Computed values

RhGeSbO6 in P-31c by r2SCAN meta-GGA => electron–LO-phonon coupling constant αe 1.28, binding energy of the electron polaron 105 meV, electron polaron mass 1.5 m0, hole polaron coupling constant (Froehlich alpha) 1.69, hole polaron binding energy 139 meV, hole-polaron mass m_pol 3.5 m0
cubic VIrGe in F-43m by r2SCAN meta-GGA => electron–LO-phonon coupling constant αe 0.178, binding energy of the electron polaron 6.4 meV, electron polaron mass 0.45 m0, hole polaron coupling constant (Froehlich alpha) 0.249, hole polaron binding energy 9.0 meV, hole-polaron mass m_pol 0.95 m0
hexagonal potassium strontium carbonate fluoride in P-6m2 by r2SCAN meta-GGA => electron–LO-phonon coupling constant αe 6.05, hole polaron coupling constant (Froehlich alpha) 12.8, effective longitudinal optical phonon frequency 33 meV
rock-salt silver chloride by r2SCAN meta-GGA => electron–LO-phonon coupling constant αe 1.72, binding energy of the electron polaron 39 meV, electron polaron mass 0.39 m0, hole polaron coupling constant (Froehlich alpha) 3.26, hole polaron binding energy 76 meV, hole-polaron mass m_pol 1.8 m0
orthorhombic Sr2TaN3 in Cmc21 by r2SCAN meta-GGA => electron–LO-phonon coupling constant αe 1.35, binding energy of the electron polaron 76 meV, electron polaron mass 0.70 m0, hole polaron coupling constant (Froehlich alpha) 3.70, hole polaron binding energy 215 meV, hole-polaron mass m_pol 9.8 m0
orthorhombic CaTiN2 in Pmmn by r2SCAN meta-GGA => electron–LO-phonon coupling constant αe 1.01, binding energy of the electron polaron 68 meV, electron polaron mass 0.50 m0, hole polaron coupling constant (Froehlich alpha) 1.18, hole polaron binding energy 79 meV, hole-polaron mass m_pol 0.76 m0